compound	symmetry	theory	r²SCAN bandgap before the G₀W₀ correction [eV]
chromium oxyhydroxide	R3m, No. 160	DFT (r2SCAN)	2.88